First-principles data

Calculations on LiNbO3-type FeScO3 with r2SCAN yield a largest altermagnetic splitting of 0.13 eV, a mean altermagnetic splitting of 0.025 eV and a lead of the best altermagnetic order over the best other of 73.5 meV per magnetic atom. Calculations on MoSbO4 in I41md with r2SCAN+U yield a largest altermagnetic splitting of 0.47 eV, a mean altermagnetic splitting of 0.079 eV and a lead of the best altermagnetic order over the best other of 4.5 meV per magnetic atom.